Computed values

1. K4In13Bi10 in I-43m: a learned potential, on a structure that the potential relaxed and DFT didn't volume by a learned potential, on a structure that it relaxed and DFT didn't 35.63 Å³ per atom, formation energy by a learned potential, on a structure that it relaxed and DFT didn't -0.125 eV per atom, energy above rivals by a learned potential, on a structure that it relaxed and DFT didn't 41 meV per atom
2. ScBeH in Cmcm: a learned potential, on a structure that the potential relaxed and DFT didn't volume by a learned potential, on a structure that it relaxed and DFT didn't 11.14 Å³ per atom, formation energy by a learned potential, on a structure that it relaxed and DFT didn't -0.306 eV per atom, energy above rivals by a learned potential, on a structure that it relaxed and DFT didn't 127 meV per atom
3. Na2TlTe3 in Cmcm: a learned potential, on a structure that the potential relaxed and DFT didn't volume by a learned potential, on a structure that it relaxed and DFT didn't 34.05 Å³ per atom, formation energy by a learned potential, on a structure that it relaxed and DFT didn't -0.571 eV per atom, energy above rivals by a learned potential, on a structure that it relaxed and DFT didn't 72 meV per atom
4. Sr3Mn3Re4O20 in R3: a learned potential, on a structure that the potential relaxed and DFT didn't volume by a learned potential, on a structure that it relaxed and DFT didn't 14.46 Å³ per atom, formation energy by a learned potential, on a structure that it relaxed and DFT didn't -2.099 eV per atom, energy above rivals by a learned potential, on a structure that it relaxed and DFT didn't 74 meV per atom
5. Tc4RuSi3 in I4/mcm: a learned potential, on a structure that the potential relaxed and DFT didn't volume by a learned potential, on a structure that it relaxed and DFT didn't 13.19 Å³ per atom, formation energy by a learned potential, on a structure that it relaxed and DFT didn't -0.365 eV per atom, energy above rivals by a learned potential, on a structure that it relaxed and DFT didn't 109 meV per atom
6. KCdTl in Imma: a learned potential, on a structure that the potential relaxed and DFT didn't volume by a learned potential, on a structure that it relaxed and DFT didn't 30.19 Å³ per atom, formation energy by a learned potential, on a structure that it relaxed and DFT didn't -0.079 eV per atom, energy above rivals by a learned potential, on a structure that it relaxed and DFT didn't 47 meV per atom
7. La2Cd in P6_3/mmc: a learned potential, on a structure that the potential relaxed and DFT didn't volume by a learned potential, on a structure that it relaxed and DFT didn't 31.56 Å³ per atom, formation energy by a learned potential, on a structure that it relaxed and DFT didn't -0.185 eV per atom, energy above rivals by a learned potential, on a structure that it relaxed and DFT didn't 46 meV per atom
8. Ba3ZnF4 in P4/mmm: a learned potential, on a structure that the potential relaxed and DFT didn't volume by a learned potential, on a structure that it relaxed and DFT didn't 24.22 Å³ per atom, formation energy by a learned potential, on a structure that it relaxed and DFT didn't -3.103 eV per atom, energy above rivals by a learned potential, on a structure that it relaxed and DFT didn't 93 meV per atom